First-principles data

r2SCAN+rVV10 gives the scandium indium gallium nitride Sc2InGaN4 [R3m] a conventional cell volume (hexagonal axes) of 266.7 Å³ and a number of atoms in the cell of 24.
PET-OMAD-S (machine-learned potential) predicts that Ag8B3C [Pm-3m] has a conventional cell volume (Z = 1) of 168.7 Å³.